DFT (LDA) gives Co3Ag4Cu in P2/m (remark: another spin order may be lower) a magnetic moment of 5.04 μB per formula unit.

DFT-PBE predicts that Cu2MnAl Heusler alloy in Fm-3m has a magnetic moment of 3.50 μB/formula unit.

DFT (r2SCAN) predicts that Tl2FeFCl3 in Immm (remark: not the ground state) has a total magnetic moment per formula unit of 4.00 μB.

r2SCAN+rVV10 predicts that AgSn4Se8 in R-3m has a net magnetic moment of 0.00 μB/formula unit.

DFT (LDA) predicts that NbFeIrNi in No. 47 has a total magnetic moment of 1.55 μB/formula unit.

DFT (r2SCAN) gives Zr5AgSb3 in No. 193 a total magnetization per formula unit of 0.00 μB.

r2SCAN+rVV10 gives NaCuAu in No. 129 a magnetic moment of 0.00 μB per formula unit.

DFT (r2SCAN) predicts that Hf3Nb6Se in No. 63 has a magnetic moment per formula unit of 0.00 μB.

hybrid DFT (HSE06) predicts that PuGe3 in No. 221 (remark: not the ground state) has a magnetic moment of 5.12 μB per formula unit.

r2SCAN+SOC gives Ba2Ag2CoO2Se2 in No. 139 (remark: other calculations of this phase find no net moment) a total magnetic moment of 2.68 μB per formula unit.

DFT-PBEsol predicts that Co3Pt6NiPd2 in P-1 (remark: another spin order may be lower) has a net magnetic moment of 8.95 μB/formula unit.

DFT-PBE predicts that KF in No. 216 has a net moment of 0.00 μB/formula unit.

mBEEF gives Mg6MnAs2 in P3 (remark: another spin order may be lower) a magnetic moment per formula unit of 3.61 μB.

optB86b-vdW gives K2P2S6 in No. 71 a total magnetic moment of 0.00 μB per formula unit.

DFT (r2SCAN) gives CsAg in No. 221 a magnetic moment of 0.00 μB/formula unit.

DFT-PBEsol predicts that PrFe2SiGe in No. 63 (remark: another spin order may be lower) has a total spin moment of 1.61 μB/formula unit.